DFT results

r²SCAN+rVV10 predicts that Ir2SiO7 [P1] has a unit cell volume of 897.6 Å³ and a number of formula units Z of 8.

r²SCAN+rVV10 gives the mercury tungsten sulfide HgWS2 [R3m] a unit cell volume (hexagonal axes, Z = 3) of 243.1 Å³.

DFT (r2SCAN) predicts that zinc-blende ZnS [F-43m] has a unit cell volume (8 atoms) of 156.3 Å³.

MACE-MPA-0 (machine-learned potential) gives the zinc gallium aluminum oxide Zn4GaAlO7 [P63/mmc] a unit cell volume of 296.5 Å³, a number of atoms in the cell of 26 and a volume per atom of 11.41 Å³.